First-principles data

Q: What does DFT (r2SCAN) give for a hexagonal CaZn₅(0001) slab [No. 191] (remark: on the CaZn2 side of (0001), C next to Ca, H to Ca and Zn)?
A: The dissociative adsorption barrier of gas-phase CH₄ (r2SCAN) is 1.855 eV, the CH₄ dissociation barrier relative to the adsorbed molecule at the r2SCAN level is 1.97 eV and the energy of the CH₄ dissociation transition state with the r2SCAN functional is 1.86 eV.